With DFT-PBEsol, we obtain for wurtzite GaAs (space group P63mc) an entropy S at T = 298.15 K of 66.52 J/(mol K). When GaAs (zincblende, F-43m) is measured, the standard entropy is 64.2 J/(mol K) (298.15 K).
With DFT-r2SCAN, we obtain for Cr₃TlS₅ (space group #12) a constant-volume heat capacity at 50 K of 44.1 J/(mol K), a constant-volume heat capacity at 100 K of 105.3 J/(mol K), a constant-volume heat capacity at 200 K of 176.4 J/(mol K), a constant-volume heat capacity at 298 K of 200.7 J/(mol K), a constant-volume heat capacity at 600 K of 217.8 J/(mol K) and a constant-volume heat capacity at 1000 K of 222.3 J/(mol K).
Calculations on Ga₂Cu₂MgLa (space group #164) with DFT-r2SCAN yield an energy above the hull (EAH) of 53 meV per atom, an atomization energy per atom of 3.60 eV/atom, a Fermi-level density of states of 0.55 per eV per atom, a band value of the electronic specific heat coefficient of 7.80 mJ/(mol K²) and a crystallographic density Dx of 6.31 g/cm3.
Calculations on AgNiBr₆ (space group #12) (on the lattice of PdAgBr6) with PBEsol+DMFT yield an electronic specific-heat coefficient γ of 24.032 mJ/(mol K²).
With r²SCAN+rVV10, we obtain for LaBaI₄ (space group #15) an energy above the hull (EAH) of 0.0 meV per atom, an atomization energy per atom of 3.92 eV/atom, a Fermi-level density of states of 0.016 per eV per atom, a band value of the electronic specific heat coefficient of 0.24 mJ/(mol K²), a crystallographic density Dx of 5.31 g/cm3 and an energy of formation including the spin-orbit interaction of -1.859 eV/atom.
With DFT-r2SCAN, we obtain for CaF2 (space group P42/mnm) a vibrational entropy at 50 K of 6.3 J/(mol K), a vibrational entropy at 100 K of 21.9 J/(mol K), a vibrational entropy at 200 K of 53.7 J/(mol K), a vibrational entropy at 298 K of 78.3 J/(mol K), a vibrational entropy at 600 K of 126.9 J/(mol K) and a vibrational entropy at 1000 K of 164.4 J/(mol K). Measurements on CaF2 (fluorite, Fm-3m) find a standard entropy of 68.87 J/(mol K) (298.15 K).
Calculations on MgI₂O₆ (space group #4) with DFT-r2SCAN yield a constant-volume heat capacity at 50 K of 36.0 J/(mol K), a constant-volume heat capacity at 100 K of 82.8 J/(mol K), a constant-volume heat capacity at 200 K of 140.4 J/(mol K), a constant-volume heat capacity at 298 K of 171.0 J/(mol K), a constant-volume heat capacity at 600 K of 206.1 J/(mol K) and a constant-volume heat capacity at 1000 K of 217.8 J/(mol K). As measured, MgI2O6 (phase not stated) has a heat capacity of 51.18 cal/(mol K) (298 to 817 K, anhydrous; constant over 298-817 K, calorimetry).
Calculations on ZnNi₃La₂Si₄ (space group #115) with DFT-r2SCAN yield an energy above the hull (EAH) of 4 meV per atom, an atomization energy per atom of 4.93 eV/atom, a Fermi-level density of states of 0.39 per eV per atom, a band value of the electronic specific heat coefficient of 9.2 mJ/(mol K²) and a crystallographic density Dx of 6.34 g/cm3.
With PBEsol+DMFT, we obtain for the (10-10) facet of Al₃Co (space group #164) (14.6 Å film) an electronic specific-heat coefficient γ of 8.296 mJ/(mol K²).
With r²SCAN, harmonic, we obtain for Y₅Se₃ (space group #62) an ω_upper/ω_lower of the lowest phonon gap (r2SCAN, 1 if none) of 1.06, a r2SCAN-calculated energy of zero-point motion of 23.6 meV per atom and a r2SCAN phonon entropy Sph(298 K) of 318.4 J/(mol K).
Calculations on Sc2AsTe (space group R3m) with DFT-r2SCAN yield an energy above the hull (EAH) of 82 meV per atom, an atomization energy per atom of 4.76 eV/atom, a Fermi-level density of states of 0.58 per eV per atom, a band value of the electronic specific heat coefficient of 5.48 mJ/(mol K²), a crystallographic density Dx of 5.28 g/cm3 and an energy of formation including the spin-orbit interaction of -1.462 eV/atom.
Calculations on Sn₇Mn₂Y₃ (space group #65) with DFT-r2SCAN yield an energy above the hull (EAH) of 147 meV per atom, an atomization energy per atom of 3.82 eV/atom, a Fermi-level density of states of 0.55 per eV per atom, a band value of the electronic specific heat coefficient of 15.6 mJ/(mol K²), a crystallographic density Dx of 6.75 g/cm3 and an energy of formation including the spin-orbit interaction of -0.348 eV/atom.
Calculations on Ga₆Pt₃La₂ (space group #189) with DFT-r2SCAN yield an energy above the hull (EAH) of 78 meV per atom, an atomization energy per atom of 4.69 eV/atom, a Fermi-level density of states of 0.47 per eV per atom, a band value of the electronic specific heat coefficient of 12.2 mJ/(mol K²), a crystallographic density Dx of 9.65 g/cm3 and an energy of formation including the spin-orbit interaction of -0.869 eV/atom.
Calculations on GaCo₆Sc₁₂ (space group #204) with PBEsol+DMFT at 600 K with a fixed double counting yield a magnetic-ion contribution to the states at the poorer edge of the DMFT gap (0 if there is no gap or a wide band sets it) of 0.00 % and an electronic heat capacity coefficient by DMFT of 44.8 mJ/(mol K²).
Calculations on Na3Pu3VS8 (space group R-3m) with DFT-r2SCAN yield an energy above the hull (EAH) of 21 meV per atom, an atomization energy per atom of 4.49 eV/atom, a Fermi-level density of states of 0.51 per eV per atom, a band value of the electronic specific heat coefficient of 17.8 mJ/(mol K²), a crystallographic density Dx of 5.15 g/cm3 and an energy of formation including the spin-orbit interaction of -1.739 eV/atom.
With PBEsol+DMFT, we obtain for Ni₃Pd (space group #12) an electronic specific-heat coefficient γ of 97.24 mJ/(mol K²).
Calculations on BaC₄O₄ (space group #140) with DFT-r2SCAN yield a constant-volume heat capacity at 50 K of 32.4 J/(mol K), a constant-volume heat capacity at 100 K of 68.4 J/(mol K), a constant-volume heat capacity at 200 K of 106.2 J/(mol K), a constant-volume heat capacity at 298 K of 131.4 J/(mol K), a constant-volume heat capacity at 600 K of 178.2 J/(mol K) and a constant-volume heat capacity at 1000 K of 202.5 J/(mol K).
Calculations on Sr8RuPt3 (space group Pm-3m) with PBEsol+DMFT yield an electronic specific-heat coefficient γ of 23.52 mJ/(mol K²).
Calculations on AlMn₃V₂ (space group #65) with DFT-r2SCAN yield an energy above the hull (EAH) of 3 meV per atom, an atomization energy per atom of 4.08 eV/atom, a Fermi-level density of states of 0.31 per eV per atom, a band value of the electronic specific heat coefficient of 4.44 mJ/(mol K²) and a crystallographic density Dx of 5.94 g/cm3.
Calculations on Zn₅Au₃Sr₂ (space group #72) with DFT-r2SCAN yield an energy above the hull (EAH) of 17 meV per atom, an atomization energy per atom of 2.61 eV/atom, a Fermi-level density of states of 0.43 per eV per atom, a band value of the electronic specific heat coefficient of 10.0 mJ/(mol K²), a crystallographic density Dx of 8.68 g/cm3 and an energy of formation including the spin-orbit interaction of -0.493 eV/atom.
Calculations on Zn₂Au₅Mg (space group #42) with DFT-r2SCAN yield an energy above the hull (EAH) of 56 meV per atom, an atomization energy per atom of 2.99 eV/atom, a Fermi-level density of states of 0.28 per eV per atom, a band value of the electronic specific heat coefficient of 5.28 mJ/(mol K²), a crystallographic density Dx of 14.26 g/cm3 and an energy of formation including the spin-orbit interaction of -0.275 eV/atom.
Calculations on Cu₁₂Sc (space group #139) with DFT-r2SCAN yield an energy above the hull (EAH) of 37 meV per atom, an atomization energy per atom of 3.94 eV/atom, a Fermi-level density of states of 0.39 per eV per atom, a band value of the electronic specific heat coefficient of 12.0 mJ/(mol K²) and a crystallographic density Dx of 8.23 g/cm3.
Calculations on GaAl2P3 (space group Immm) with PET-OMAD-S (machine-learned potential) yield a minimum optical phonon frequency ω_min at the Γ point (imaginary modes negative) of 93.63 1/cm, an isotropically averaged linear thermal expansion coefficient (TEC) at room temperature of 23.25 ppm/K, a Grüneisen constant γ at room temperature of 3.031, a heat capacity Cp at room temperature of 147.24 J/(mol K) and an entropy S at T = 298.15 K of 191.28 J/(mol K).
Calculations on CaFeSi2 (space group Cmcm) (at 5 GPa) with PBEsol+DMFT yield an electronic specific-heat coefficient γ of 11.948 mJ/(mol K²).